Calculated properties

Calculations on KNaZnP2O7 (P2_1/c, #14) with r²SCAN yield a r.m.s. amplitude of vibration of zinc parallel to the a axis at 298 K of 0.097 Å, a b-axis RMS displacement of Zn at 298 K of 0.102 Å, an rms vibrational amplitude of zinc in the c direction at 298 K of 0.111 Å, a r.m.s. amplitude of vibration of phosphorus parallel to the a axis at 298 K of 0.089 Å, a b-axis RMS displacement of P at 298 K of 0.102 Å and an rms vibrational amplitude of phosphorus in the c direction at 298 K of 0.108 Å.
Calculations on NpP2S6 (P4_2/m, #84) with r²SCAN+rVV10 yield an n-type DOS effective mass of 5.9 m_0, an effective density of states in the conduction band at 300 K of 3.6e+20 cm^-3, a splitting between the lowest CB and the next like-spin CB of 0.06 eV, an effective mass (holes) of 3.1 m_0, a m_h* (DOS) of 3.0 m_0 and an effective DOS N_v (T = 300 K) of 1.3e+20 cm^-3.
With r²SCAN, we obtain for WCr2PtC (tungsten chromium platinum carbide) (P4/mmm, #123) (+1% biaxial strain in the (001) plane) an average volume per atom of 12.9 Å³/atom.
With GGA-PBEsol, we obtain for intermetallic BaAgAl3 (I4mm, #107) a softest optical mode frequency at q = 0 (negative if unstable) of 92.05 cm^-1, a phonon-limited basal-plane resistivity at 300 K of 19.83 micro-ohm cm, a c-axis electron-phonon resistivity at 300 K of 30.12 micro-ohm cm, an electron-phonon coupling constant λ of 0.457 and an electron mean free path λ (300 K) of 6.827 nm.
Calculations on a Cu(110) (Fm-3m)/Sr4P2O(001) (I4/mmm) stack, fit 4 with r²SCAN+rVV10 (remark: this method failed a lab check: work of separation) yield an interfacial work of separation of 1.21 J m-2.
Calculations on Ca3ScMg4 (P4/mmm) with r²SCAN yield an interband contribution to ε_2 at 3 eV of 7.2 and an interband contribution to ε_2 at 5 eV of 3.0.
With GGA-PBEsol, we obtain for RbCu2VS4 (rubidium copper vanadium sulfide) (Ama2, #40) a softest optical mode frequency at q = 0 (negative if unstable) of 47.02 cm^-1.
With GGA-PBEsol, we obtain for BeCdSe2 (Cm) (at 0.5 GPa) a static ε_r of 10.0.
Calculations on Tl2PtBr4Cl2 (C2/m, #12) with r²SCAN+rVV10 yield a V_zz at the Cl nucleus of 26.1 ×10²¹ V/m², a (V_xx − V_yy)/V_zz at the Cl site of 0.00, a Cl quadrupolar coupling magnitude of 51.6 MHz and a maximum chlorine nuclear quadrupole resonance (NQR) frequency of 25.8 MHz.
With r²SCAN, we obtain for FeCo2Si3 (iron cobalt silicide) (Pnma, #62) a mass per unit volume of 6.16 g/cm^3, an energy above the convex hull of competing phases of 98 meV/atom, a cohesion energy of 5.01 eV per atom and a DOS at the Fermi level of 0.32 per eV per atom.
With HSE06, we obtain for Ir (-1.5% biaxial strain in the (110) plane) a DOS within ~0.2 eV of E_F of 0.647 states/eV per atom and a mean carrier speed at the Fermi energy of 10.49 10⁵ m/s.
With r²SCAN, we obtain for Sb solute in Ti a stacking-fault energy slope of -34.888 mJ/m² per at.%, a SFE of the pure metal of 349.498 mJ/m² and a solute-induced volume change ΔV per solute atom of 2.663 Å^3.
With r²SCAN, we obtain for intermetallic Ni3Ir13 (Amm2, #38) a largest atomic magnetic moment of 0.83 μ_B, a saturation magnetic polarisation J_s of 0.00 T, a modulus of the electron spin polarization P(E_F) of 0.00 % and a min(E_non-FM) − E_FM of -8.4 meV per magnetic atom.
With r²SCAN, we obtain for CuNb4S8 (copper niobium sulfide) (P6_3/mmc, #194) a DOS(E_F) of 0.54 per eV per atom.
With r²SCAN, we obtain for the C 1s core level of Al4CO4 (Cmc21) (reference: graphite, in space group 194) an E_B referred to the valence-band maximum (VBM) of 279.76 eV, a ΔBE of -4.64 eV, an initial-state contribution to the binding energy shift of -4.98 eV and a BE shift due to core-hole screening of 0.34 eV.
Calculations on AlCr5S8 (aluminum chromium sulfide) (F-43m, #216) with r²SCAN shifted to the HSE06 gap yield a long-wavelength refractive index of 3.23, an ε_inf of 10.4, a n at 589 nm of 3.22, a direct optical absorption onset E_onset at 1 μm⁻¹ of 1.48 eV, a calculated optical absorption onset relative to E_g of 0.34 eV and a direct optical absorption onset E_onset at 10 μm⁻¹ of 1.56 eV.
Calculations on Li2AgAsS4 (I-4, #82) with HSE06 yield a calculated band-gap energy of 2.67 eV.
Calculations on Ra2SrTi3O9 (radium strontium titanium oxide) (Cmm2, #35) with r²SCAN yield a hole effective mass along a of 1.1 m_0 and a hole mass along the b-axis of 1.2 m_0.
Calculations on FeF3·9H2O (R3, #146) with HSE06 yield a largest magnitude of the magnetisation integrated over one Fe-centred atomic sphere of 4.14 μ_B.
With r²SCAN + SOC, we obtain for intermetallic WCo2Rh (Cmcm, #63) an orbital magnetic moment of cobalt with spins along the b axis of 0.058 μ_B, an orbital magnetic moment of rhodium with spins along the b axis of 0.003 μ_B, a Co orbital moment for magnetization along the c axis of 0.062 μ_B and a Rh orbital moment for magnetization along the c axis of -0.004 μ_B.
With r²SCAN, we obtain for Sr2Cu3O5 (strontium copper oxide) (Cmmm, #65) a shear modulus G of 58 GPa and a tensile modulus of 149 GPa.
Calculations on KFeCl4 (potassium iron chloride) (Pnna, #52) with HSE06 yield a largest magnitude of the magnetisation integrated over one Fe-centred atomic sphere of 3.95 μ_B and a largest magnitude of the magnetisation integrated over one Cl-centred atomic sphere of 0.14 μ_B.
With HSE06, we obtain for intermetallic Ti5Cu3Pt2 (P3m1, #156) (remark: doubtful: it includes the strain energy of another functional's geometry) a formation energy of -0.13 eV per atom.
With r²SCAN with HSE06 band edges, we obtain for an Y monovacancy in YTa3O9 (yttrium tantalum oxide) (P2_1/m, #11) (remark: By its imaginary polar vibration the perfect crystal would distort at 0 K, and these numbers are for the undistorted form) a no. of unpaired electrons for defect charge +1 of 2 and a no. of unpaired electrons for defect charge -3 of 0.00.